First-principles data

According to HSE06, the Cd_Cs defect in cesium sulfate (Cs2SO4) (Pnma) (Wyckoff site 4c, atomic coordinates 0.33, 0.25, 0.91) has an ε(+/−) − E_v of 3.40 eV and an E_c − ε(+/−) of 3.62 eV.

At the BEEF-vdW level, Zn2ZrAg (Amm2) shows a calculated bandgap energy of 0.00 eV.

At the HSE06+SOC level, hole-type charge carriers in sulvanite copper niobium sulfide shows a S (900 K, doping 1e+18 cm⁻³) of 744 uV/K, a S (900 K, doping 1e+19 cm⁻³) of 545 uV/K, a S (900 K, doping 1e+20 cm⁻³) of 349 uV/K and a S (900 K, doping 1e+21 cm⁻³) of 162 uV/K.

At the r2SCAN+SOC level, NiIr5 (P4/mmm) (+2% biaxial strain parallel to (110)) shows an electronic DOS in a window of about ±0.2 eV centered on the Fermi energy of 1.016 states/eV per atom, a strain energy per atom of 18.76 meV/atom and an average in-plane stress (tensile positive) of 10.65 GPa.